Computed values

Task: estimate the HSEsol result for BaGa2GeTe6 (P1).
Answer: computed smallest direct band-gap energy Eg,dir 1.75 eV and density 5.61 g/cm^3

Q: What does DFT-HSE06 give for KBe2(CO3)2F (R3)?
A: The computed smallest direct band-gap energy Eg,dir is 7.79 eV.

Q: What does DFT-HSE06 give for CsCaBi (Cmcm)?
A: The computed smallest direct band-gap energy Eg,dir is 1.72 eV.

Task: estimate the r2SCAN+rVV10 result for RbSrCaCl5 (Ima2).
Answer: computed smallest direct band-gap energy Eg,dir 5.72 eV

Task: estimate the DFT-PBE result for CaHBr (calcium hydride bromide) (P4/nmm).
Answer: computed smallest direct band-gap energy Eg,dir 4.22 eV

Task: estimate the r2SCAN+rVV10 result for KSrCl3 (Cmcm).
Answer: computed smallest direct band-gap energy Eg,dir 5.94 eV

Q: What does DFT-HSE06 give for CsRb3Te2 (P2_1/m)?
A: The computed smallest direct band-gap energy Eg,dir is 2.58 eV.

Task: estimate the DFT-HSE06 result for TiMoB2O8 (I-4m2).
Answer: computed smallest direct band-gap energy Eg,dir 2.91 eV